Simulation summary

tetragonal Ca2SnGe2 in P4/mbm / r2SCAN meta-GGA / real part of the dielectric constant at a wavelength of 633 nm -3.0 / ε2 at 633 nm 26